Computed values

Formula & Symmetry & Case & Theory & Result \\
\hline
CH8N4O4Te & P-1, triclinic & -2% equibiaxial strain in (100) & SevenNet-0+D3(BJ) (machine-learned potential) & volume 9.3 Å³/atom \\
SrGeF & R-3m, rhombohedral & - & DFT (r2SCAN) & mn* parallel to the (001) plane 0.073 m_0; effective mass of electrons along the crystallographic c axis 0.72 m_0 \\